Computed values

cubic As1 Fe1 Mn2 in F-43m, No. 216 | DFT (LDA) (remark: other calculations of this phase find no net moment) | total magnetic moment 2.97 μB/formula unit
CuFeBr2I2 in C2 | DFT-PBEsol | total magnetic moment 0.00 μB/formula unit
rhombohedral molybdenum(III) chloride (MoCl3) in R-3c, No. 167 | mBEEF (remark: not the ground state) | total magnetic moment 3.00 μB/formula unit
tetragonal Er1 F1 Te1 in P4/nmm, No. 129 | WC (remark: another spin order may be lower) | total magnetic moment 2.67 μB/formula unit
monoclinic Ge1 H1 Na1 O3 in P21, No. 4 | r2SCAN+rVV10 | total magnetic moment 0.00 μB/formula unit
tetragonal Ba1 Ga3 Sn1 in I4mm, No. 107 | r2SCAN+rVV10 | total magnetic moment 0.00 μB/formula unit
tetragonal Co3 Nb1 Si2 in P4/mmm, No. 123 | DFT-PBEsol (remark: another spin order may be lower) | total magnetic moment 0.66 μB/formula unit
tetragonal Al1 Hf4 Si1 in I422, No. 97 | r2SCAN+rVV10 | total magnetic moment 0.00 μB/formula unit
GdAgTi2O6 in Pmn21 | DFT-r2SCAN (remark: the magnetic order is undecided) | total magnetic moment 7.0 μB/formula unit
monoclinic K2 Li2 Np1 O4 in C2/m, No. 12 | r2SCAN+U | total magnetic moment 3.00 μB/formula unit
orthorhombic Co6 Nb1 Ti5 in Cmmm, No. 65 | DFT-PBEsol (remark: another spin order may be lower) | total magnetic moment 5.09 μB/formula unit
orthorhombic S4 Tm3 in Pmmm, No. 47 | r2SCAN+rVV10 (remark: 4f moments left out) | total magnetic moment 0.00 μB/formula unit